{"compound": "Y6WO12", "space_group": "R-3", "system": "Y(3d) photoemission peak, reference: yttrium, in space group 194", "method": "r2SCAN", "core-level binding energy referenced to the VBM [eV]": 154.69, "core-level shift (CLS) [eV]": -1.11, "initial-state term of the binding energy shift ΔEB [eV]": -3.49, "core-level shift due to final-state effects [eV]": 2.38}
{"compound": "ZnCd4Se4S", "space_group": "I-4", "method": "PBEsol", "formation energy from the elements [eV/atom]": -0.6}
{"compound": "cubic Na3Sb", "space_group": "Fm-3m", "system": "-0.5% [001] uniaxial strain", "method": "TPSS", "strain energy [meV/atom]": 0.091, "tension-positive uniaxial stress [GPa]": -0.056}
{"compound": "HfGeO4", "space_group": "P21212", "method": "r2SCAN", "lowest ω_opt(Γ) (< 0 if imaginary) [cm-1]": 108.4, "lattice thermal conductivity at 300 K, averaged over x, y and z [W m⁻¹ K⁻¹]": 5.519, "κl,avg (300 K, no isotope scattering) [W m⁻¹ K⁻¹]": 5.548}
{"compound": "AcScMoO6", "space_group": "P312", "method": "r2SCAN", "average Sc Bader charge [e]": 2.09, "average Ac Bader charge [e]": 2.43, "average Mo Bader charge [e]": 2.89, "average O Bader charge [e]": -1.23}
{"compound": "LaAuOTe", "space_group": "Cmme", "method": "r2SCAN", "F_vib(50 K) [meV/atom]": 28, "F_vib(100 K) [meV/atom]": 21, "F_vib(298 K) [meV/atom]": -41, "F_vib(600 K) [meV/atom]": -195, "F_vib(1000 K) [meV/atom]": -459}
{"compound": "ZrTi2V2N5", "space_group": "I4/mmm", "method": "r²SCAN+rVV10", "V/N [Å3/atom]": 10}
{"compound": "V3Cr3C", "space_group": "Fd-3m", "method": "r2SCAN", "elastic constant C11 [GPa]": 450, "elastic constant C12 [GPa]": 162, "elastic constant C44 [GPa]": 133}